First-principles data

| Crystal | Space group | System | Theory | Remark | Substitution energy [eV] |
|---|---|---|---|---|---|
| MgZnO2 | R-3m | Sb substituting for Mg, under -1.6% of biaxial strain in the (0001) plane ({111} on the underlying cubic axes), 1 in 7 | PET-OMat-S (machine-learned potential) | - | 7.47 |
| Ru4GeSi3 | R3 | Bi atom occupying a Si lattice site (Bi_{Si}), 1 in 12 | PBE | doubtful: it includes the strain energy of another functional's geometry | 3.50 |
| SnSi3 | P3m1 | Sb atom occupying a Sn lattice site (Sb_{Sn}), 1 in 9 | SevenNet-l3i5 (machine-learned potential) | - | 0.13 |
| SnMoSe4 | P-6m2 | As atom occupying a Se lattice site (As_{Se}) (next to 3 Mo), 1 in 16 | r²SCAN+rVV10 | doubtful: it includes the strain energy of another functional's geometry | 1.13 |
| α-SnO | P4/nmm | Al atom occupying a Sn lattice site (Al_{Sn}), 1 in 16 | MACE-MPA-0 (machine-learned potential) | doubtful: it includes the strain energy of another functional's geometry | -1.39 |
| 2H-AgAlO2 | - | F atom occupying an O lattice site (F_{O}), 1 in 16 | SevenNet-l3i5 (machine-learned potential) | - | -0.46 |